Simulation summary

r2SCAN meta-GGA gives HfMgSc<sub>14</sub> (space group P4/mmm) an energy above hull of 82 meV/atom, a cohesive energy of 3.95 eV/atom, a states at Fermi level of 1.11 per eV per atom, an unenhanced Sommerfeld coefficient of 41.8 mJ/(mol K²), a density of 3.47 g/cm³ and a formation energy with spin-orbit coupling of 0.075 eV/atom.

r²SCAN+rVV10 gives AlSr (space group R-3m) an energy above hull of 32 meV/atom, a cohesive energy of 3.07 eV/atom, a states at Fermi level of 0.40 per eV per atom, an unenhanced Sommerfeld coefficient of 1.90 mJ/(mol K²) and a density of 2.59 g/cm³. Experimentally, AlSr (phase not stated) has a density of 2.782 g/cm³ (X-ray density).